DFT results

PBEsol+DMFT run on (11-20) RuCo3 surface (P-6m2, hexagonal), 6.4 Å thick finished: γ = 88.44 mJ/(mol K²)
PBEsol+DMFT run on Mn2Al2SiGe (Imma, orthorhombic) finished: γ = 85.56 mJ/(mol K²)
PBEsol+DMFT run on Ta5Mn4Ni (P4/mmm), at 16 GPa finished: γ = 16.02 mJ/(mol K²)
PBEsol+DMFT run on Fe2Sn3Si (I4mm) finished: γ = 22.398 mJ/(mol K²)
PBEsol+DMFT run on B19 nitinol (TiNi) finished: γ = 6.464 mJ/(mol K²)
PBEsol+DMFT run on Sr2Ni2As2N (P-1, triclinic) finished: γ = 10.997 mJ/(mol K²)
PBEsol+DMFT run on Ir8Rh, (100) surface slab, ~8 Å thick ({110} of the parent cubic lattice) finished: γ = 20.988 mJ/(mol K²)
PBEsol+DMFT run on Y4FeRuCo2 (Pm, monoclinic), ε_biax = +1.5% in the (010) plane finished: γ = 53.528 mJ/(mol K²)